{"formula": "tin(IV) oxide (SnO2)", "sg": "P42/nmc, No. 137", "xc": "BLYP", "cell volume V (6 atoms) [Å³]": 76.47}
{"formula": "C10H5BrF6O3S", "sg": "P-1, No. 2", "xc": "r2SCAN+rVV10", "unit cell volume (52 atoms) [Å³]": 612.6}
{"formula": "TiSnSr2O6", "sg": "Pmm2, No. 25", "xc": "PBE", "volume of the conventional unit cell [Å³]": 132.0, "number of atoms in the cell": 10}
{"formula": "Ti2Sc2O7", "sg": "C2/m, No. 12", "xc": "PBEsol", "unit cell volume (Z = 2) [Å³]": 285.7}